DFT results

orthorhombic BNi$_3$O$_5$ [Pbam, orthorhombic] by DFT-HSE06 → unit cell volume (Z = 4) 324.4 Å³
Pb2SiC [R3m] by OFR2 → unit cell volume (hexagonal axes) 512.2 Å³, number of formula units Z 6